cubic PtSr2Se in Fm-3m, No. 225 by r²SCAN+rVV10 => modulus of rigidity 29 GPa, E 74 GPa